First-principles data

beta-Si3N4, aluminum–oxygen defect pair (Al_Si–O_N) by hybrid DFT (HSE06) (remark: the host may rearrange around O_N(0)) => pair binding energy (positive means attraction) for neutral pair from neutral constituents 4.89 eV
Ba2Ir2Sn2N in C2/m by DFT (r2SCAN) => absorptive part of the interband relative permittivity at 0.5 eV 33, absorptive part of the interband relative permittivity at 0.75 eV 18, absorptive part of the interband relative permittivity at 1 eV 11, absorptive part of the interband relative permittivity at 1.25 eV 11, absorptive part of the interband relative permittivity at 1.5 eV 13, absorptive part of the interband relative permittivity at 2 eV 11